{"compound": "ordered Mg₀.₈₇₅Zn₀.₁₂₅", "space_group": "No. 187", "method": "LAK", "theoretical bandgap energy [eV]": 0.00}
{"compound": "NaLiMg2Cl6", "space_group": "R3", "method": "a switching path (energies and Berry phases in r2SCAN)", "intrinsic coercive electric field Ec [MV/cm]": 15.4}
{"compound": "rock-salt CaSe", "space_group": "Fm-3m", "system": "+1.2% biaxial strain in the (001) plane", "method": "PBEsol", "bulk modulus [GPa]": 48, "experimental value": "unstrained CaSe (Fm-3m): bulk modulus = 52 GPa (298 K, isothermal)"}
{"compound": "As₂BaCu₂Fe", "space_group": "No. 63", "method": "r2SCAN", "ΔEf [eV per atom]": -0.53}